[r2SCAN] monoclinic Li2Cu2TeO6 in C2/m, monoclinic: vibrational entropy at 50 K = 12 J/(mol K), vibrational entropy at 100 K = 46 J/(mol K), vibrational entropy at 200 K = 129 J/(mol K), vibrational entropy at 298 K = 204 J/(mol K), vibrational entropy at 600 K = 368 J/(mol K), vibrational entropy at 1000 K = 503 J/(mol K)
[r2SCAN] monoclinic BaMg2Si2O7 in C2/c, monoclinic: vibrational entropy at 50 K = 17 J/(mol K), vibrational entropy at 100 K = 56 J/(mol K), vibrational entropy at 200 K = 139 J/(mol K), vibrational entropy at 298 K = 211 J/(mol K), vibrational entropy at 600 K = 377 J/(mol K), vibrational entropy at 1000 K = 518 J/(mol K)
[r2SCAN] orthorhombic bismuth tantalate (BiTaO4) in Pnna, orthorhombic: vibrational entropy at 50 K = 15.0 J/(mol K), vibrational entropy at 100 K = 43.2 J/(mol K), vibrational entropy at 200 K = 96.6 J/(mol K), vibrational entropy at 298 K = 139.2 J/(mol K), vibrational entropy at 600 K = 230.4 J/(mol K), vibrational entropy at 1000 K = 303.6 J/(mol K) [measured: BiTaO4 (phase not stated): standard entropy = 149.1 J/(mol K) (298.15 K, low-temperature heat capacity)]
[r2SCAN] cubic Y2Rh6BC in Fm-3m, cubic: vibrational entropy at 50 K = 23 J/(mol K), vibrational entropy at 100 K = 94 J/(mol K), vibrational entropy at 200 K = 213 J/(mol K), vibrational entropy at 298 K = 297 J/(mol K), vibrational entropy at 600 K = 459 J/(mol K), vibrational entropy at 1000 K = 584 J/(mol K)
[r2SCAN] Ba3Si6O12N2 in P-3: vibrational entropy at 50 K = 37 J/(mol K), vibrational entropy at 100 K = 115 J/(mol K), vibrational entropy at 200 K = 271 J/(mol K), vibrational entropy at 298 K = 405 J/(mol K), vibrational entropy at 600 K = 713 J/(mol K), vibrational entropy at 1000 K = 980 J/(mol K)
[r2SCAN+rVV10] monoclinic C8H10K2N2Zn in C2/c, monoclinic: vibrational entropy at 50 K = 55 J/(mol K), vibrational entropy at 100 K = 150 J/(mol K), vibrational entropy at 200 K = 315 J/(mol K), vibrational entropy at 298 K = 442 J/(mol K), vibrational entropy at 600 K = 704 J/(mol K), vibrational entropy at 1000 K = 927 J/(mol K)
[r2SCAN] cubic Cd4Be3Si3O12S in P-43n, cubic: vibrational entropy at 50 K = 37 J/(mol K), vibrational entropy at 100 K = 115 J/(mol K), vibrational entropy at 200 K = 269 J/(mol K), vibrational entropy at 298 K = 402 J/(mol K), vibrational entropy at 600 K = 715 J/(mol K), vibrational entropy at 1000 K = 984 J/(mol K)
[r2SCAN+rVV10] tetragonal MgZnTe2 in P-4m2, tetragonal: vibrational entropy at 50 K = 27.2 J/(mol K), vibrational entropy at 100 K = 65.2 J/(mol K), vibrational entropy at 200 K = 120.8 J/(mol K), vibrational entropy at 298 K = 158.0 J/(mol K), vibrational entropy at 600 K = 225.6 J/(mol K), vibrational entropy at 1000 K = 276.4 J/(mol K)